Calculated properties

## Sr<sub>2</sub>Ni<sub>9</sub>Ga (space group No. 65)
r2SCAN results
bulk modulus: 123 GPa

## Sc<sub>6</sub>Pt<sub>5</sub> (space group No. 71)
r2SCAN results
bulk modulus: 125 GPa

## Sr<sub>6</sub>In<sub>5</sub>Ga (space group No. 65)
r2SCAN results
bulk modulus: 31 GPa

## Ti<sub>3</sub>TaFe<sub>2</sub> (space group No. 123)
r2SCAN results
bulk modulus: 118 GPa

## CuMn<sub>3</sub>Te<sub>4</sub> (space group No. 215)
r2SCAN results
bulk modulus: 46 GPa

## C<sub>3</sub>H<sub>8</sub>S<sub>2</sub> (space group No. 14)
r²SCAN+D4 results
bulk modulus: 9 GPa

## ZrNb2H6 (space group Immm)
r2SCAN results
bulk modulus: 169 GPa

## SbP<sub>2</sub>O<sub>6</sub>F<sub>2</sub> (space group No. 147)
r²SCAN+rVV10 results
bulk modulus: 27 GPa

## perovskite CdVO3 (space group Pnma)
r2SCAN results
bulk modulus: 211 GPa

## Ca2MgPd3Sn4 (space group P-4m2)
r2SCAN results
bulk modulus: 73 GPa

## C<sub>6</sub>H<sub>7</sub>N<sub>5</sub>O<sub>4</sub>S (space group No. 2)
r²SCAN+rVV10 results
bulk modulus: 22 GPa

## TaV<sub>4</sub>Sb<sub>4</sub> (space group No. 87)
r²SCAN+rVV10 results
bulk modulus: 61 GPa

## Rb<sub>2</sub>KTlCl<sub>4</sub> (space group No. 10)
LDA results
bulk modulus: 24 GPa

## MgFeSn<sub>2</sub>O<sub>6</sub> (space group No. 1)
r²SCAN+U results
bulk modulus: 162 GPa

## SmRhIn (space group P-62m)
r2SCAN results
bulk modulus: 103 GPa

## SnNb<sub>2</sub>GaSb<sub>2</sub> (space group No. 115)
PBEsol results
bulk modulus: 128 GPa